First-principles data

| crystal | space group | case | theory | remark | result | measured |
|---|---|---|---|---|---|---|
| hexagonal AuVS2 | P63/mmc | - | r2SCAN+U | without LO-TO splitting | highest phonon wavenumber at q = 0 (without LO–TO splitting) 458 cm⁻¹ | - |
| orthorhombic Ca2LaPt3 | Cmmm | - | r2SCAN | - | Im ε_inter at ħω = 3 eV 8.6; Im ε_inter at ħω = 5 eV 7.4 | - |
| GeO2 | I-42d | at 600 K | r2SCAN | - | third- to second-order force ratio F_3/F_2 in percent at classical thermal displacements 21; 100 × τ_4ph⁻¹/τ_total⁻¹ for heat-carrying modes 55; coherence contribution to lattice thermal conductivity in percent 9 | - |
| monoclinic Na6H5F | C2/m | - | r2SCAN | - | n-type DOS effective mass 1.1 m₀; conduction band effective density of states N_c at 300 K 2.8e+19 cm^-3; energy difference between the first and second conduction bands 0.91 eV; effective hole mass 1.9 m₀; density of states effective mass of holes 4.5 m₀; effective density of states at the valence band edge at 300 K 2.4e+20 cm^-3 | - |
| orthorhombic Zr2V2CN3 | Cmmm | - | PBEsol | - | mean atomic volume 11 A^3/atom | - |
| a-B0.9Dy0.1O1.5 gate dielectric on 4H-SiC | - | - | dielectric-dependent PBE0 | a learned potential made the glass; 4f levels left out | theoretical insulator bandgap E_g 9.253 eV | - |
| C5H5N6NaO | P21/c | - | r2SCAN+rVV10 | - | shortest O–H bond length 0.98 angstrom; shortest C–H bond length 1.08 angstrom; smallest nitrogen–nitrogen separation d_min 1.32 angstrom; shortest C–N bond length 1.33 angstrom; shortest Na–O bond length 2.36 angstrom | - |
| wurtzite cadmium telluride | - | (10-10) surface plane, outermost layer CdTe, subsurface CdTe, from the bulk band edges | r2SCAN+rVV10 | - | surface ionization potential (IP) 5.5 eV | CdTe (phase not stated): surface ionisation energy 5.78 eV (photothreshold) |